Formula & Symmetry & Case & Functional & Result \\
\hline
H$_{2}$V$_{2}$O$_{5}$ & C2/m & (001) biaxial strain, ε = +1.2% & r²SCAN & first-shell O bond distance (max.) 1.776 Å; strain component in the direction normal to (001) -0.109 % \\
SrAl$_{2}$O$_{4}$ & P2$_{1}$ & (010) biaxial strain, ε = -0.5% & r²SCAN & first-shell O bond distance (max.) 1.769 Å; strain component in the direction normal to (010) 0.394 % \\